Calculated properties

Crystal  Space group  Functional  Remark  Magnetic moment [μB/formula unit]
Li4LaGe2  R-3m  DFT (r2SCAN)  -  0.00
AlMn₂B₂ MAB phase  Cmmm, no. 65  hybrid DFT (HSE06)  other calculations of this phase find no net moment  1.0
PtIrRh  Pnma, no. 62  DFT (r2SCAN)  -  0.00
Ru₅V₇  Cmmm, no. 65  DFT (r2SCAN)  -  1.99
Pd₂Rh  Immm, no. 71  DFT (r2SCAN)  -  2.36
Hf₂FeCuO₆  Pc, no. 7  r²SCAN+U  -  0.00
VCa₂O₃  P3̄m1, no. 164  DFT (r2SCAN)  not the ground state  3.0
MoVZr₂  Fm3̄m, no. 225  DFT (r2SCAN)  not the ground state  3.08
γ-FeLiO₂  -  DFT (PBE)  -  0.00
WYO₄  Cmmm, no. 65  hybrid DFT (HSE06)  -  0.00
Ti2Co4Al3  P-3m1  DFT (PBEsol)  -  1.07
Al₃PtCo₂  P4/mmm, no. 123  DFT (r2SCAN)  -  0.00
InBi₁₆Gd₁₅O₄₈  R3, no. 146  DFT (r2SCAN)  the magnetic order is undecided  7.00
Ni₄Ta₅Se₂  I4/mmm, no. 139  r²SCAN+rVV10  -  0.00
Sc₂OS  P6₃/mmc, no. 194  DFT (r2SCAN)  -  0.00
Cr₃W₂Ge  R3̄m, no. 166  DFT (r2SCAN)  -  0.14
TmCuGe  P63mc  HISS  other calculations of this phase find no net moment  2.0
Hf3Zn2N  Fd-3m  DFT (r2SCAN)  the magnetic order is undecided  0.7
NiCsO₂  I4̄2d, no. 122  DFT (r2SCAN)  -  0.00
PbMn₆Ge  P4/mmm, no. 123  DFT (PBE)  not the ground state  14.14
double perovskite CdBa₂TeO₆  -  DFT (r2SCAN)  -  0.00
RbCoSn3  P63/mmc  r²SCAN+rVV10  the magnetic order is undecided  0.00
AlCo₆Ni  P4/mmm, no. 123  DFT (r2SCAN)  another spin order may be lower  11.03
Tl₃BS₃  P2₁/m, no. 11  DFT (r2SCAN)  -  0.00